DFT results

According to r2SCAN, orthorhombic barium lanthanum sulfide BaLa2S4 (Cmcm, orthorhombic) has a magnetic moment per formula unit of 0.00 μB.